First-principles data

r²SCAN+rVV10 predicts that BaS3 [P-421m, #113] has a net spin moment of 0.00 μB/atom.

DFT-PBE predicts that Ir3Mo2Hf3 [P63/mcm, #193] has a net spin moment of 0.00 μB/atom.